r2SCAN+rVV10 with HSE06 band edges gives Ge(111) (Fd-3m)/InGaO₃(0001) (P6₃/mmc), lattice match 2 a barrier height for holes going from Ge to InGaO₃ of 3.57 eV and a barrier height for electrons going from InGaO₃ to Ge of 0.945 eV. In the lab, Mg3Sb2 (P-3m1) shows a surface ionisation energy of 3.8 eV (photoemission threshold). r2SCAN predicts that the (112) surface of Mg3Sb2 (I41/acd) has a surface ionization potential (IP) of 4.40 eV. r2SCAN gives La₂Cu₄GaSn₃ (P-4m2) a nearest-neighbour bond length d(Cu–Sn) of 2.57 Å, a nearest-neighbour bond length d(Cu–Ga) of 2.58 Å and a nearest-neighbour bond length d(La–Sn) of 3.36 Å. r2SCAN+rVV10 predicts that Rb₂UNpSe₆ (Fm-3m) has an average volume per atom of 31.9 Å^3/atom. r2SCAN with HSE06 band edges gives an aluminum atom occupying a zinc lattice site in Zn₂SnSiP₄ (I-4) (site 2a at 0 0 0, in the growth that favours it most) a defect formation energy of the +1 charge state for E_F at the valence band edge of -0.74 eV and a defect formation energy of the 0 charge state for E_F at the valence band edge of 1.17 eV. r2SCAN predicts that SrIrO₄ (Pbcm) has a K/μ of 2.05, a longitudinal acoustic velocity of 5.38 km s⁻¹, a transverse sound velocity of 2.92 km s⁻¹, an average sound velocity of 3.26 km s⁻¹, a Debye temperature (Θ_D) of 418 K and a κ_min of 1.2 W m-1 K-1. r2SCAN+rVV10 with HSE06 band edges predicts that Cmc21 Cs2Se3(010) on Pnma Sb2S3(100) has a barrier height for holes going from Cs₂Se₃ to Sb₂S₃ of 0.84 eV and a barrier height for electrons going from Sb₂S₃ to Cs₂Se₃ of 0.69 eV. r2SCAN predicts that Sc₄SiCBi (Cmcm) has a Sc 3d projected DOS at the Fermi level (states/eV per Sc atom) of 1.10, a Si 3p projected DOS at the Fermi level (states/eV per Si atom) of 0.094, a C 2p projected DOS at the Fermi level (states/eV per C atom) of 0.044, a Bi 6s projected DOS at the Fermi level (states/eV per Bi atom) of 0.007 and a Bi 6p projected DOS at the Fermi level (states/eV per Bi atom) of 0.046. Experiment gives Ga2S3 (Cc) a band gap of 2.8 eV. HSE06 predicts that Ga2S3 (C2/m) has a calculated E_gap of 2.33 eV. WC predicts that Mn₅NiSn₂N₂ (I4/mmm) has an electronic DOS in a window of about ±0.4 eV centered on the Fermi energy of 0.855 states/eV per atom, a spin polarisation in the vicinity of the Fermi level of -21.74 % and a highest spin magnetic moment among all atomic sites of 3.070 Bohr magnetons. r2SCAN predicts that Pd6As (P4/mmm) has a number of electrons in occupied 4d states per Pd atom of 9.3, a mean energy of the filled palladium 4d states measured from the Fermi level of -2.67 eV, a number of electrons in occupied 4s states per As atom of 1.6, a mean energy of the filled arsenic 4s states measured from the Fermi level of -12.43 eV, a number of electrons in occupied 4p states per As atom of 3.3 and a mean energy of the filled arsenic 4p states measured from the Fermi level of -5.31 eV. r2SCAN gives HfTaCo₂ (Fm-3m) a calculated E_gap of 0.00 eV. HSE06+D3 predicts that HgPtCl₆ (C2/m) (-3% uniaxial strain along [001]) (remark: without LO-TO splitting) has a maximum zone-center phonon frequency (no LO-TO splitting) of 350 cm^-1. r2SCAN predicts that 1L MoS₂ with an amorphous BO₁.₀₉N₀.₂₇ overlayer (remark: a learned potential made the glass; this method failed its lab check) has a gate dielectric density of 1.680 g/cm^3 and a relative permittivity of the insulating film at optical frequencies of 2.234. r2SCAN gives SrZn13 (Fm-3c) a density of states at the Fermi level of 0.15 per eV per atom. r2SCAN+rVV10 with HSE06 band edges predicts that a nitrogen atom occupying an oxygen lattice site in Bi₂S₆O₂₁ (P-1) (site 2i at 0.27 0.72 0.44) has a zero-phonon line for electron capture in charge state 0 of 4.00 eV, a reorganisation energy λ for electron capture by a centre of charge 0 of 1.53 eV, an average vibrational quantum for electron capture by a centre of charge 0 of 89 meV, a Huang–Rhys factor (lower bound) for electron capture in the 0 charge state of 17.2, a classical nonradiative multiphonon (NMP) barrier for electron capture in charge state 0 of 1.00 eV and a luminescence band maximum for radiative capture of an electron by the defect with charge 0 of 2.47 eV. r2SCAN predicts that Pd2PbBi (Cm) has a spectral extent of optical hyperbolicity of 0.00 eV and an average interband contribution to Im(ε) in the 800–2500 nm range of 59. r2SCAN gives Cr₃Sn₂Se₈ (C2/m) (at 600 K) a median heat-carrier MFP of 18 nm, a median v_g (heat carriers) of 2.0 km s⁻¹ and a median lifetime of the phonons responsible for heat conduction of 8.3 ps. r2SCAN+rVV10 gives Hf₅Te₄(110) (I4/m) on a La₂O₂S(0001) (P-3m1) substrate (remark: this method failed a lab check: work of separation) a work of separation (WoS) of 1.07 J/m^2. r2SCAN+rVV10 predicts that RbKCl6 (P2/m) has an energy above the convex hull of 32 meV/atom, an atomization energy per atom of 2.46 eV per atom and a density ρ of 2.60 g/cm^3. rev-vdW-DF2 predicts that AlSeF (P-1) has a calculated E_gap of 2.85 eV. r2SCAN+U predicts that Mn3O2F4 (C2) has a density of states at the Fermi level of 0.16 per eV per atom. HSE06 gives SrY2Te4 (P2/m) a calculated direct band gap of 1.33 eV, a calculated E_gap with SO coupling of 1.04 eV and a calculated smallest same-k valence-to-conduction gap with SOC of 1.04 eV. r2SCAN+rVV10 gives Cu₂GeTe₃(010) (Imm2) on an AgScO₂(01-12) (R-3m) substrate (remark: this method failed a lab check: work of separation) a work of separation (WoS) of 0.42 J/m^2.